Calculated properties

Within DFT (r2SCAN), O₆Os₂Sc (P2₁/m) is found to have a cell volume (18 atoms) of 193.1 Å³ and a volume per atom of 10.73 Å³.
Cd₅S₄Se (R3m) was studied in DFT-PBEsol, where its unit cell volume (hexagonal axes) equals 760.5 Å³ and its number of atoms in the cell equals 30.
WZ AsIn was studied in MACE-MPA-0 (machine-learned potential), where its cell volume V equals 118.9 Å³ and its number of atoms in the cell equals 4.
Ge5Te7 (C2/m) was studied in DFT-PBEsol, where its conventional cell volume equals 635.4 Å³ and its number of formula units Z equals 2.
Within r2SCAN+rVV10, SbTa₁₄W₂ (I4/mmm) is found to have a conventional cell volume of 603.2 Å³ and a number of atoms in the cell of 34.
Within DFT-PBE, HfSi2CGe2 (Imm2) is found to have a unit cell volume of 226.7 Å³ and a number of formula units Z of 2.
Ga₅NP₄ (Imm2) was studied in DFT (r2SCAN), where its volume of the unit cell (20 atoms) equals 364.2 Å³.
WC-type AsTa was studied in hybrid DFT (HSE06), where its unit cell volume equals 34.21 Å³, its number of atoms in the cell equals 2 and its volume per atom equals 17.10 Å³.